Simulation summary

With r²SCAN, we obtain for CoIrSi (P4/nmm) a resistivity times mean free path along worst axis of 19.8 ×10⁻¹⁶ Ω m² and a spin polarisation of current of 45 %. With r2SCAN+rVV10, we obtain for Rb6MgBr8 (#225) an electron density of states mass of 0.44 m_e, an effective density of conduction states at 300 K of 7.2e+18 per cm³, a distance to the next conduction band of 1.60 eV, a hole mass of 4.5 m_e, a hole density of states mass of 12 m_e and an effective density of valence states at 300 K of 1.1e+21 per cm³. With r2SCAN+U, we obtain for MgFe4(PO4)4 (#2) a shear modulus of 21.3 GPa, a Young's modulus of 55.3 GPa, a Poisson ratio of 0.30, a density of 3.08 g/cm³, a hydrostatic bulk modulus of 33.9 GPa and a universal anisotropy index of 2.7. With r2SCAN shifted to the HSE06 gap with spin–orbit coupling, we obtain for U3O8(OH)2 (#2) a refractive index at long wavelengths of 1.95, an electronic permittivity of 3.81, a refractive index at 589 nm of 2.01, a birefringence at long wavelengths of 0.087, a birefringence at 589 nm of 0.091 and a Abbe number of 23. With r²SCAN, we obtain for CrGa2Sb2 (#72) a magnetic moment of 0.00 μB/atom. With HSE06, we obtain for Mg2SiO4 (#227) an electronic permittivity of 2.86, a refractive index of 1.69, a birefringence of 0.000, a reflectance below the gap of 0.066 and an electronic polarisability of 5.99 Å³ per formula unit. Measurements on Mg2SiO4 (forsterite) find a refractive index of 1.67 (at 589 nm, single value for birefringent crystal). Measurements on Mg2SiO4 (forsterite, Pnma) find a size of the birefringence of 0.035 (at 589 nm). With r2SCAN+U+rVV10, we obtain for LiTlMnBr4 (#82) an energy above hull of 89 meV/atom, a density of 4.46 g/cm³ and a formation energy with spin-orbit coupling of -1.207 eV/atom. With r2SCAN+rVV10, we obtain for Ba2InGa2As4 (#12) a quadrupole coupling size (In) of 279 MHz, a highest NQR line (In) of 46.5 MHz, a field gradient Vzz (Ga) of -4.78 ×10²¹ V/m², a field gradient's asymmetry (Ga) of 0.95, a quadrupole coupling size (Ga) of 19.8 MHz and a highest NQR line (Ga) of 11.3 MHz. Calculations on TeSe (#152) with optB86b-vdW yield a magnetic moment of 0.00 μB/atom. With r²SCAN, we obtain for Cs2LiMn(CN)6 (#225) a density of 2.68 g/cm³. Calculations on ScMgInGa (#47) with r²SCAN yield a states at the Fermi level of 0.30 per eV per atom. Calculations on Ti9Zn2Ga (P4/mmm) with r²SCAN yield a formation energy of -0.19 eV/atom. Calculations on CuInTe2 (I-42d) with HSE06, corrected for spin-orbit coupling yield a formation energy of -0.42 eV/atom. In the lab, it shows a formation enthalpy of -107.1 kJ/mol. Calculations on VCoSi (#216) (+0.8% biaxial strain in the (001) plane) with PBEsol+DMFT yield a largest lasting moment of a d shell in the paramagnet of 0.079 μB and a largest instantaneous moment of a d shell of 1.831 μB. Calculations on Sc4AlSnN2 (#187) with r²SCAN yield a mean Bader charge (Sc) of 1.59 e, a mean Bader charge (Al) of -1.21 e, a mean Bader charge (Sn) of -1.11 e and a mean Bader charge (N) of -2.01 e. Calculations on KCr(CO3)2 (#148) with r2SCAN+U yield an effective density of valence states at 300 K of 1.2e+21 per cm³, a distance to the next valence band of its spin of 0.00 eV and a distance to the valence top of the other spin of 0.49 eV. Calculations on Hf2Pt (I4/mmm) with r²SCAN yield a unscreened plasma energy of free electrons of 5.32 eV, a least unscreened plasma energy over polarisations of 5.25 eV, a lowest plasmon of 15.88 eV, a sunlight absorbed by an opaque piece of 41 %, a daylight through a 10 nm film of 21 % and a width of hyperbolic range of 0.00 eV. With r²SCAN, we obtain for Mg4AgIn2 (Cmmm) a states at the Fermi level per eV per atom of its element (Ag 4d) of 0.033, a states at the Fermi level per eV per atom of its element (In 5s) of 0.10 and a states at the Fermi level per eV per atom of its element (In 5p) of 0.56. With HSE06, we obtain for K3Sc2SbTe6 (C2/m) a calculated band gap of 2.14 eV. Calculations on N at the O position (N_O) in KPO3 (#14) (site 4e at 0.16 0.04 0.14, in the growth that favours it most) with r2SCAN with HSE06 band edges yield a formation energy with Fermi level at valence band top (charge +1) of 1.42 eV, a formation energy with Fermi level at valence band top (charge 0) of 1.84 eV and a formation energy with Fermi level at valence band top (charge -1) of 4.67 eV. Calculations on CrMn2Fe4 (P1) with r²SCAN yield a nearest neighbours (Fe–Fe) of 2.40 Å, a nearest neighbours (Cr–Mn) of 2.47 Å and a nearest neighbours (Cr–Fe) of 2.50 Å. With HSE06, we obtain for a neutral Ni-on-P antisite (Ni_P) in MnNi5P (#123) (28-atom cell) a density of states within about 0.4 eV of the Fermi level of 0.299 states/eV per atom, a spin polarisation near the Fermi level of -12.39 %, a net spin moment of the cell of 26.27 μB and a largest spin moment on one atom of 4.046 μB. With HSE06, we obtain for CdAlSbTe (#160) a calculated least direct gap of 1.78 eV. With r2SCAN+rVV10, we obtain for CsTlAsH (#156) an energy above hull of 70 meV/atom, a cohesive energy of 2.40 eV/atom, a density of 5.54 g/cm³ and a formation energy with spin-orbit coupling of -0.259 eV/atom.